Computed values

- Ag2 F5 in P-1, T = 300 K: r²SCAN median free path ℓ of the phonons that carry heat 3.5 nm, median v_g of heat-carrying phonons 1.6 km/s, τ_median of heat-conducting phonons 2.4 ps
- In2 S3 in P61, T = 300 K: r²SCAN+rVV10 median free path ℓ of the phonons that carry heat 75 nm, median v_g of heat-carrying phonons 1.7 km/s, τ_median of heat-conducting phonons 38 ps